Computed values

With DFT-r2SCAN, we obtain for BaPdCuAl5 (No. 44) an intraband plasma frequency of 4.92 eV, a r.m.s. Fermi speed of 7.92 ×10⁵ m/s, a ρλ of 17.2 ×10⁻¹⁶ Ω m², a minimum unscreened plasma frequency of 4.28 eV, a highest plasma frequency ωp in any direction of 5.81 eV and a product of resistivity and electron mean free path along the most favourable axis of 12.6 ×10⁻¹⁶ Ω m².
With DFT-r2SCAN, we obtain for Sc3Fe2RuSi3 (Amm2) (remark: doubtful: it relaxed to a cell whose proportions differ from the given one's by over 8%) an optical reflectivity at a wavelength of 589 nm of 46.13 %, an optical constant n at 589 nm of 3.173, an optical constant k at λ = 589 nm of 2.479, an optical constant n at 193 nm of 1.788 and an optical constant k at λ = 193 nm of 1.992.
Calculations on wolframite-type GaTaO4 (No. 13) with DFT-HSE06 yield an atomic volume of 11 Å³/atom.
Calculations on MoRh2Zn (P4/mmm) with DFT-PBEsol yield a Debye temperature from elastic wave velocities of 450.5 K.